Simulation summary

Q: What does DFT (r2SCAN) give for MoAl12 (Im-3)?
A: The plasma frequency is 3.64 eV, the root mean square (RMS) electron velocity on the Fermi surface is 5.69 ×10⁵ m/s and the resistivity–mean free path product (ρλ) is 22.7 ×10⁻¹⁶ Ω m².

Task: estimate the DFT (r2SCAN) result for PdCu3Al2 (Fddd).
Answer: plasma frequency 6.34 eV, root mean square (RMS) electron velocity on the Fermi surface 8.55 ×10⁵ m/s, resistivity–mean free path product (ρλ) 10.9 ×10⁻¹⁶ Ω m², plasma frequency along the direction where it is lowest 5.52 eV, largest principal value of ω_p 6.80 eV and ρλ product along the best axis 9.58 ×10⁻¹⁶ Ω m²

Q: What does r²SCAN+rVV10 give for Nb2PtSe2S4 (C2/m)?
A: The plasma frequency is 2.40 eV, the root mean square (RMS) electron velocity on the Fermi surface is 5.90 ×10⁵ m/s, the resistivity–mean free path product (ρλ) is 52.8 ×10⁻¹⁶ Ω m², the plasma frequency along the direction where it is lowest is 0.35 eV, the largest principal value of ω_p is 4.03 eV and the ρλ product along the best axis is 19.1 ×10⁻¹⁶ Ω m².

Q: What does DFT (r2SCAN) give for Na3Y2MnSe6 (C2/m)?
A: The plasma frequency is 0.56 eV, the root mean square (RMS) electron velocity on the Fermi surface is 1.53 ×10⁵ m/s, the resistivity–mean free path product (ρλ) is 260 ×10⁻¹⁶ Ω m², the plasma frequency along the direction where it is lowest is 0.36 eV, the largest principal value of ω_p is 0.63 eV and the ρλ product along the best axis is 197 ×10⁻¹⁶ Ω m².

Task: estimate the DFT (r2SCAN) result for BaPd2InAl (P4/nmm).
Answer: plasma frequency 4.58 eV, root mean square (RMS) electron velocity on the Fermi surface 5.86 ×10⁵ m/s, resistivity–mean free path product (ρλ) 14.5 ×10⁻¹⁶ Ω m², plasma frequency along the direction where it is lowest 3.22 eV, largest principal value of ω_p 5.12 eV and ρλ product along the best axis 11.2 ×10⁻¹⁶ Ω m²

Q: What does DFT (r2SCAN) give for ScNbPd14 (P4/mmm)?
A: The plasma frequency is 3.72 eV, the root mean square (RMS) electron velocity on the Fermi surface is 2.88 ×10⁵ m/s, the resistivity–mean free path product (ρλ) is 12.5 ×10⁻¹⁶ Ω m², the plasma frequency along the direction where it is lowest is 3.27 eV, the largest principal value of ω_p is 3.92 eV and the ρλ product along the best axis is 11.7 ×10⁻¹⁶ Ω m².

Q: What does DFT (r2SCAN) give for SrZn2 (P63/mmc)?
A: The plasma frequency is 4.04 eV, the root mean square (RMS) electron velocity on the Fermi surface is 5.43 ×10⁵ m/s, the resistivity–mean free path product (ρλ) is 17.5 ×10⁻¹⁶ Ω m², the plasma frequency along the direction where it is lowest is 3.60 eV, the largest principal value of ω_p is 4.24 eV and the ρλ product along the best axis is 16.5 ×10⁻¹⁶ Ω m².

Task: estimate the DFT (r2SCAN) result for Sc3RuPt2Ga3 (P-62m).
Answer: plasma frequency 3.13 eV, root mean square (RMS) electron velocity on the Fermi surface 3.40 ×10⁵ m/s, resistivity–mean free path product (ρλ) 19.8 ×10⁻¹⁶ Ω m², plasma frequency along the direction where it is lowest 2.46 eV, largest principal value of ω_p 3.41 eV and ρλ product along the best axis 17.5 ×10⁻¹⁶ Ω m²

Task: estimate the DFT (r2SCAN) result for TaW (Imma).
Answer: plasma frequency 6.53 eV, root mean square (RMS) electron velocity on the Fermi surface 6.44 ×10⁵ m/s, resistivity–mean free path product (ρλ) 8.20 ×10⁻¹⁶ Ω m², plasma frequency along the direction where it is lowest 5.43 eV, largest principal value of ω_p 7.17 eV and ρλ product along the best axis 6.78 ×10⁻¹⁶ Ω m²

Q: What does DFT (r2SCAN) give for Ta4RhC2 (Cmcm)?
A: The plasma frequency is 3.43 eV, the root mean square (RMS) electron velocity on the Fermi surface is 3.71 ×10⁵ m/s, the resistivity–mean free path product (ρλ) is 16.7 ×10⁻¹⁶ Ω m², the plasma frequency along the direction where it is lowest is 2.71 eV, the largest principal value of ω_p is 4.39 eV and the ρλ product along the best axis is 10.7 ×10⁻¹⁶ Ω m².

Q: What does DFT (r2SCAN) give for ScZrN (P3m1)?
A: The plasma frequency is 2.82 eV, the root mean square (RMS) electron velocity on the Fermi surface is 3.02 ×10⁵ m/s, the resistivity–mean free path product (ρλ) is 21.0 ×10⁻¹⁶ Ω m², the plasma frequency along the direction where it is lowest is 1.82 eV, the largest principal value of ω_p is 3.21 eV and the ρλ product along the best axis is 17.0 ×10⁻¹⁶ Ω m².

Q: What does DFT (r2SCAN) give for Sr3CuZn2 (Pnma)?
A: The plasma frequency is 2.21 eV, the root mean square (RMS) electron velocity on the Fermi surface is 3.26 ×10⁵ m/s, the plasma frequency along the direction where it is lowest is 1.70 eV and the largest principal value of ω_p is 2.93 eV.

Task: estimate the DFT (r2SCAN) result for Zr13Co2 (P-1).
Answer: plasma frequency 1.89 eV, root mean square (RMS) electron velocity on the Fermi surface 1.74 ×10⁵ m/s, resistivity–mean free path product (ρλ) 26.0 ×10⁻¹⁶ Ω m², plasma frequency along the direction where it is lowest 1.78 eV, largest principal value of ω_p 2.00 eV and ρλ product along the best axis 23.4 ×10⁻¹⁶ Ω m²

Task: estimate the DFT (r2SCAN) result for VCu2Zn3 (P4/mmm).
Answer: plasma frequency 5.06 eV, root mean square (RMS) electron velocity on the Fermi surface 7.41 ×10⁵ m/s, resistivity–mean free path product (ρλ) 15.2 ×10⁻¹⁶ Ω m², plasma frequency along the direction where it is lowest 2.87 eV, largest principal value of ω_p 5.85 eV and ρλ product along the best axis 11.4 ×10⁻¹⁶ Ω m²

Task: estimate the r²SCAN+rVV10 result for SnBiSb (P3m1).
Answer: plasma frequency 9.56 eV, root mean square (RMS) electron velocity on the Fermi surface 14.1 ×10⁵ m/s, resistivity–mean free path product (ρλ) 7.99 ×10⁻¹⁶ Ω m², plasma frequency along the direction where it is lowest 9.40 eV, largest principal value of ω_p 9.88 eV and ρλ product along the best axis 7.65 ×10⁻¹⁶ Ω m²

Q: What does DFT (r2SCAN) give for Ce3Al4Si6 (P-3m1)?
A: The plasma frequency is 3.17 eV, the root mean square (RMS) electron velocity on the Fermi surface is 4.49 ×10⁵ m/s, the resistivity–mean free path product (ρλ) is 24.8 ×10⁻¹⁶ Ω m², the plasma frequency along the direction where it is lowest is 1.07 eV, the largest principal value of ω_p is 3.80 eV and the ρλ product along the best axis is 17.7 ×10⁻¹⁶ Ω m².

Q: What does DFT (r2SCAN) give for Ca2MgZn9 (R-3m)?
A: The plasma frequency is 5.90 eV, the root mean square (RMS) electron velocity on the Fermi surface is 8.26 ×10⁵ m/s, the resistivity–mean free path product (ρλ) is 12.6 ×10⁻¹⁶ Ω m², the plasma frequency along the direction where it is lowest is 5.71 eV, the largest principal value of ω_p is 6.25 eV and the ρλ product along the best axis is 11.3 ×10⁻¹⁶ Ω m².

Q: What does DFT (r2SCAN) give for VPd3 (P63/mmc)?
A: The plasma frequency is 3.97 eV, the root mean square (RMS) electron velocity on the Fermi surface is 3.51 ×10⁵ m/s, the resistivity–mean free path product (ρλ) is 12.5 ×10⁻¹⁶ Ω m², the plasma frequency along the direction where it is lowest is 3.20 eV, the largest principal value of ω_p is 4.30 eV and the ρλ product along the best axis is 11.1 ×10⁻¹⁶ Ω m².

Q: What does DFT (r2SCAN) give for Y5Ga3 (C2/m)?
A: The plasma frequency is 1.44 eV, the root mean square (RMS) electron velocity on the Fermi surface is 1.72 ×10⁵ m/s, the resistivity–mean free path product (ρλ) is 45.3 ×10⁻¹⁶ Ω m², the plasma frequency along the direction where it is lowest is 1.01 eV, the largest principal value of ω_p is 1.96 eV and the ρλ product along the best axis is 26.3 ×10⁻¹⁶ Ω m².

Task: estimate the DFT (r2SCAN) result for Ca3Pt2Ag (P4/mmm).
Answer: plasma frequency 5.19 eV, root mean square (RMS) electron velocity on the Fermi surface 9.27 ×10⁵ m/s, resistivity–mean free path product (ρλ) 17.9 ×10⁻¹⁶ Ω m², plasma frequency along the direction where it is lowest 4.96 eV, largest principal value of ω_p 5.31 eV and ρλ product along the best axis 17.0 ×10⁻¹⁶ Ω m²

Task: estimate the DFT (r2SCAN) result for BaAg9Zn3 (C2/m).
Answer: plasma frequency 5.25 eV, root mean square (RMS) electron velocity on the Fermi surface 7.55 ×10⁵ m/s, resistivity–mean free path product (ρλ) 14.4 ×10⁻¹⁶ Ω m², plasma frequency along the direction where it is lowest 5.06 eV, largest principal value of ω_p 5.49 eV and ρλ product along the best axis 13.4 ×10⁻¹⁶ Ω m²

Q: What does DFT (r2SCAN) give for UCo4B4 (P42/nmc)?
A: The plasma frequency is 1.81 eV, the root mean square (RMS) electron velocity on the Fermi surface is 1.76 ×10⁵ m/s, the resistivity–mean free path product (ρλ) is 31.3 ×10⁻¹⁶ Ω m², the plasma frequency along the direction where it is lowest is 1.40 eV, the largest principal value of ω_p is 1.99 eV and the ρλ product along the best axis is 27.3 ×10⁻¹⁶ Ω m².

Task: estimate the DFT (r2SCAN) result for Ba3Bi2CdO9 (P-3m1).
Answer: plasma frequency 1.18 eV, root mean square (RMS) electron velocity on the Fermi surface 2.80 ×10⁵ m/s, resistivity–mean free path product (ρλ) 143 ×10⁻¹⁶ Ω m², plasma frequency along the direction where it is lowest 1.13 eV, largest principal value of ω_p 1.20 eV and ρλ product along the best axis 137 ×10⁻¹⁶ Ω m²

Task: estimate the DFT (r2SCAN) result for Au4Sn (C2/m).
Answer: plasma frequency 6.47 eV, root mean square (RMS) electron velocity on the Fermi surface 10.5 ×10⁵ m/s, resistivity–mean free path product (ρλ) 13.0 ×10⁻¹⁶ Ω m², plasma frequency along the direction where it is lowest 6.20 eV, largest principal value of ω_p 6.90 eV and ρλ product along the best axis 11.2 ×10⁻¹⁶ Ω m²